Calculated properties

Formula; Space group; Theory; Result
Sr3CaZr4N8; C2/m; MACE-MPA-0 (machine-learned potential); "volume of the unit cell 461.3 Å³; number of atoms in the cell 32"
A15 IrNb3; -; PBEsol; "volume of the unit cell 133.4 Å³; number of atoms in the cell 8"
Ni3Pt4VSi4; Pm; r²SCAN; "volume of the unit cell 156.0 Å³; number of formula units Z 1"
SnSi3C2Ge2; Fmm2; r²SCAN; volume of the unit cell (32 atoms) 524.8 Å³
LaSnN; P4/nmm; PBEsol; "volume of the unit cell 146.3 Å³; number of atoms in the cell 6; volume per atom 24.39 Å³"
SrCaAuSb; F-43m; r²SCAN; "volume of the unit cell 455.8 Å³; number of atoms in the cell 16"
Co6HfSi2Ge4; P-6m2; LDA; "volume of the unit cell (13 atoms) 157.1 Å³; volume per atom 12.08 Å³"
Ni5NbP6O24; R3; r²SCAN+U; "volume of the unit cell (hexagonal axes) 1300 Å³; number of formula units Z 3"
Al4Ni; R-3m; AM05; volume of the unit cell (hexagonal axes, Z = 3) 218.0 Å³
Al2GaLuO6; R3; PBE; volume of the unit cell (hexagonal axes, Z = 3) 306.2 Å³
NbTa2B4; Immm; PET-OMat-S (machine-learned potential); volume of the unit cell (14 atoms) 146.8 Å³
SnGaCa2; Amm2; r²SCAN; "volume of the unit cell 676.8 Å³; number of atoms in the cell 24"
IrCaSi3; I4mm; r²SCAN; "volume of the unit cell (10 atoms) 173.0 Å³; volume per atom 17.30 Å³"
Al14GaMg; R-3m; LDA; volume of the unit cell (hexagonal axes, 48 atoms) 785.7 Å³
AuCu3-type Pt3Y; -; rev-vdW-DF2; "volume of the unit cell (4 atoms) 69.00 Å³; volume per atom 17.25 Å³"
Zr3MgAs; Pm-3m; WC; volume of the unit cell (Z = 1) 125.6 Å³